Calculated properties

With r2SCAN+rVV10, we obtain for SnInSe in I4/mmm, tetragonal a formation energy relative to the convex hull of 82 meV per atom, a cohesion energy of 3.30 eV/atom, a DOS(E<sub>F</sub>) of 0.30 per eV per atom, a Sommerfeld parameter γ from the bare DOS at E<sub>F</sub> of 2.13 mJ/(mol K²), a density ρ of 6.68 g/cm^3 and an E<sub>form</sub> (SOC) of -0.363 eV/atom.

Calculations on Ni2ZnGa2 in P4/mbm with r2SCAN meta-GGA yield a formation energy relative to the convex hull of 100 meV per atom, a cohesion energy of 3.57 eV/atom, a DOS(E<sub>F</sub>) of 0.21 per eV per atom, a Sommerfeld parameter γ from the bare DOS at E<sub>F</sub> of 2.45 mJ/(mol K²) and a density ρ of 8.29 g/cm^3.

With r2SCAN meta-GGA, we obtain for BiPd<sub>2</sub>Sb in P-6m2, hexagonal a formation energy relative to the convex hull of 12 meV per atom, a cohesion energy of 3.61 eV/atom, a DOS(E<sub>F</sub>) of 0.44 per eV per atom, a Sommerfeld parameter γ from the bare DOS at E<sub>F</sub> of 4.12 mJ/(mol K²), a density ρ of 10.42 g/cm^3 and an E<sub>form</sub> (SOC) of -0.324 eV/atom.

Calculations on Mn<sub>3</sub>CrAs<sub>4</sub> in P2/m, monoclinic with r2SCAN meta-GGA yield a formation energy relative to the convex hull of 6 meV per atom, a cohesion energy of 3.52 eV/atom, a DOS(E<sub>F</sub>) of 0.42 per eV per atom, a Sommerfeld parameter γ from the bare DOS at E<sub>F</sub> of 7.92 mJ/(mol K²) and a density ρ of 6.16 g/cm^3.

Calculations on Mn<sub>2</sub>TaTi<sub>3</sub> in P4/mmm, tetragonal with r2SCAN meta-GGA yield a formation energy relative to the convex hull of 50 meV per atom, a cohesion energy of 4.78 eV/atom, a DOS(E<sub>F</sub>) of 0.90 per eV per atom, a Sommerfeld parameter γ from the bare DOS at E<sub>F</sub> of 12.78 mJ/(mol K²), a density ρ of 8.15 g/cm^3 and an E<sub>form</sub> (SOC) of -0.041 eV/atom.

Calculations on InNi<sub>5</sub>Sb in P4/mmm, tetragonal with r2SCAN meta-GGA yield a formation energy relative to the convex hull of 94 meV per atom, a cohesion energy of 4.08 eV/atom, a DOS(E<sub>F</sub>) of 0.28 per eV per atom, a Sommerfeld parameter γ from the bare DOS at E<sub>F</sub> of 4.62 mJ/(mol K²), a density ρ of 9.05 g/cm^3 and an E<sub>form</sub> (SOC) of -0.050 eV/atom.

Experiment gives Bi4Se2S (R-3m) a density of 8.12 g/cm³ (laitakarite). With r2SCAN+rVV10, we obtain for laitakarite (Bi<sub>4</sub>Se<sub>2</sub>S) a formation energy relative to the convex hull of 11 meV per atom, a cohesion energy of 2.97 eV/atom, a DOS(E<sub>F</sub>) of 0.08 per eV per atom, a Sommerfeld parameter γ from the bare DOS at E<sub>F</sub> of 1.26 mJ/(mol K²), a density ρ of 8.13 g/cm^3 and an E<sub>form</sub> (SOC) of -0.254 eV/atom.

With r2SCAN meta-GGA, we obtain for Ti2FeCu in Fm-3m a formation energy relative to the convex hull of 53 meV per atom, a cohesion energy of 4.61 eV/atom, a DOS(E<sub>F</sub>) of 0.70 per eV per atom, a Sommerfeld parameter γ from the bare DOS at E<sub>F</sub> of 6.60 mJ/(mol K²) and a density ρ of 6.43 g/cm^3.